First-principles data

Ta2WMo6 (space group C2/m, No. 12) by DFT-PBEsol => volume of the conventional unit cell (18 atoms) 284.5 Å³
Ag3NiO3 (space group P42/mnm, No. 136) by PBE+U => volume of the conventional unit cell (28 atoms) 361.2 Å³
MgGaAlH8 (space group P2) by r2SCAN+rVV10 => conventional cell volume (11 atoms) 108.6 Å³, volume per atom 9.870 Å³
Hf2Ta4W2N9 (space group Amm2, No. 38) by DFT-r2SCAN => conventional cell volume (34 atoms) 409.0 Å³, volume per atom 12.03 Å³
CoNi (space group I41/amd, No. 141) by DFT-r2SCAN => unit-cell volume (Z = 4) 84.88 Å³, volume per atom 10.61 Å³
Cs2Rb3Na2Ag8V5O20 (space group I-42m, No. 121) by r2SCAN+rVV10 => volume of the conventional unit cell (80 atoms) 1268 Å³
LaMn2AlGaC (space group P4mm) by DFT (LDA) => cell volume (Z = 1) 85.28 Å³
In6N2AsPSb2 (space group Cm, No. 8) by DFT-PBEsol => conventional cell volume 596.9 Å³, number of formula units Z 2
ilmenite-type sodium manganese trichloride by DFT-PBEsol => volume of the unit cell (hexagonal axes) 681.5 Å³, number of atoms in the cell 30, volume per atom 22.72 Å³
Ti6PtAs2 (space group P-62m) by DFT-r2SCAN => unit cell volume (9 atoms) 146.5 Å³, volume per atom 16.28 Å³
AgAlCl4 (space group Pc) by r2SCAN+rVV10 => cell volume 313.0 Å³, number of formula units Z 2, volume per atom 26.08 Å³
LiHgPO4 (space group P-421m, No. 113) by r2SCAN+rVV10 => unit cell volume (Z = 2) 168.8 Å³, volume per atom 12.06 Å³
NaCrCl3 (space group I4/mcm, No. 140) by r2SCAN+U+rVV10 => volume of the unit cell 1069 Å³, number of atoms in the cell 40, volume per atom 26.72 Å³
LaCuAlSi2 (space group I-4m2, No. 119) by PET-OMat-S (machine-learned potential) => unit-cell volume 181.9 Å³, number of atoms in the cell 10
copper (Cu) (space group Fm-3m, No. 225) by DFT-PBEsol => unit cell volume (4 atoms) 45.35 Å³, volume per atom 11.34 Å³
Na3HfNbSi3O12 (space group Cc, No. 9) by r2SCAN+rVV10 => unit cell volume 1031 Å³, number of atoms in the cell 80
ScNiAl2 (space group Cmcm, No. 63) by DFT-r2SCAN => unit cell volume (Z = 4) 252.2 Å³, volume per atom 15.76 Å³
CuSc2S4 (space group Fd-3m) by DFT-r2SCAN => unit cell volume 1119 Å³, number of formula units Z 8
Y5Sn3 (space group I4/mcm, No. 140) by DFT-r2SCAN => unit-cell volume (32 atoms) 902.3 Å³
MoCu2Al (space group F-43m, No. 216) by DFT-r2SCAN (remark: doubtful) => conventional cell volume (Z = 4) 216.5 Å³
MgGa6Al (space group P4/mmm, No. 123) by r2SCAN+rVV10 => unit-cell volume (Z = 1) 137.8 Å³, volume per atom 17.22 Å³
CaCuSbH (space group P4/nmm, No. 129) by r2SCAN+rVV10 => cell volume 143.7 Å³, number of formula units Z 2, volume per atom 17.96 Å³
Ge2SSe (space group Pmc21, No. 26) by rVV10 => unit cell volume (8 atoms) 188.8 Å³
Po3Bi2 (space group R-3m, No. 166) by PET-MAD-S 1.6+D3(BJ) (machine-learned potential) => unit cell volume (hexagonal axes) 537.8 Å³, number of formula units Z 3